Simulation summary

We ran r2SCAN on CuSr3Ba [Pm-3m, no. 221] and found that its Ba 5d PDOS at EF (states/eV/Ba atom) is 1.39, its Sr 4d PDOS at EF (states/eV/Sr atom) is 0.65 and its Cu 3d PDOS at EF (states/eV/Cu atom) is 0.029. We ran r2SCAN on Cu3Ca3Ge [C2/m, no. 12] and found that its width of the photon-energy range with hyperbolic dispersion is 0.00 eV and its average interband ε₂ between 800 and 2500 nm is 33. We ran r2SCAN on HfSb [P6_3/mmc, no. 194] and found that its average interband ε₂ between 800 and 2500 nm is 23. When Al7Ir2Mg3 [C2/c, no. 15] is calculated with r2SCAN, the enthalpy of formation is -0.4 eV/atom.